Calculated properties

[r2SCAN] cubic AlMn22C6 (space group Fm-3m): manganese 3d density of states at the Fermi energy per eV per manganese atom = 0.71, aluminum 3p density of states at the Fermi energy per eV per aluminum atom = 0.23, carbon 2p density of states at the Fermi energy per eV per carbon atom = 0.11
[r²SCAN + SOC] SrZrGeO5 (space group C2/c), electrons: thermoelectric power at 600 K and a carrier density of 1e+18 cm⁻³ = -508 uV/K, thermoelectric power at 600 K and a carrier density of 1e+19 cm⁻³ = -312 uV/K, thermoelectric power at 600 K and a carrier density of 1e+20 cm⁻³ = -136 uV/K, thermoelectric power at 600 K and a carrier density of 1e+21 cm⁻³ = -38 uV/K
[r²SCAN+rVV10] antifluorite Rh2P(100) on top of cubic LaN(100): smallest cross-interface atomic separation = 1.68 angstrom, interfacial dipole energy = 2.67 eV
[HSE06] tetragonal Ga2FeSe4 (space group I-4): clamped-ion dielectric permittivity ε(∞) = 6.64, below-bandgap Fresnel reflectance = 0.194, αe = 26.7 Å³ per formula unit